Calculated properties

DFT (r2SCAN) gives Ag₂RaO₄ (space group I4₁/a, no. 88) a formation energy relative to the convex hull of 0.0 meV per atom, an atomisation energy per atom of 3.67 eV per atom, a density of 7.59 g cm⁻³ and a formation energy per atom including spin-orbit coupling of -1.022 eV per atom.

DFT (PBEsol) predicts that Sn₄CdS₅ (space group I4, no. 79) has a Hill-averaged shear modulus GH of 24.36 GPa, a Hill-averaged Young's modulus of 63.82 GPa, a C11 of 119.0 GPa, a C12 of 41.76 GPa, a C13 of 16.29 GPa and a C33 of 119.5 GPa.

DFT (r2SCAN) gives ZnCa₂AsP (space group Cmc2₁, no. 36) (remark: signs depend on the cell's orientation) a Pockels tensor component r23 (electronic part) of 0.23 pm/V, a Pockels tensor component r51 (electronic part) of -0.27 pm/V, a Pockels tensor component r42 (electronic part) of 0.22 pm/V, a Pockels tensor component r13 (electronic part) of -0.27 pm/V and a Pockels tensor component r33 (electronic part) of 0.92 pm/V.

DFT (r2SCAN) gives Pd₃Ir (space group I4/mmm, no. 139) a Re(ε) at 633 nm of -26 and an optical dielectric constant (imaginary part, 633 nm) of 28.